Simulation summary

1. K5AgO2Se [P4/mmm], -2% uniaxial strain along [001]: HISS calculated Eg (direct) 3.428 eV, orientationally averaged effective hole mass (harmonic average) 1.569 m_0
2. rhombohedral CsSnF3 [R3c, #161], fixed CsPbF3 cell: GGA-PBEsol calculated Eg (direct) 3.086 eV